{"compound": "BaCu14O8", "space_group": "F222", "system": "temperature: 300", "method": "r²SCAN+U", "phonon thermal conductivity κph in the direction where it is highest, from the Boltzmann equation with r2SCAN+U at room temperature [W/(m K)]": 1.43, "orientation-averaged κph at room temperature with all elements monoisotopic (Boltzmann transport, r2SCAN with a Hubbard U correction) [W/(m K)]": 1.08, "Γ_4ph/Γ_total of heat-carrying phonons at room temperature (r2SCAN+U, BTE) [%]": 19.9, "phonon mean free path at 50% cumulative lattice thermal conductivity at room temperature (BTE, r2SCAN+U) [nm]": 3.4, "lattice thermal conductivity along the a axis at room temperature from the Boltzmann transport equation with r2SCAN+U [W/(m K)]": 0.78, "κ_lat,b (300 K, BTE, r²SCAN+U) [W/(m K)]": 1.02}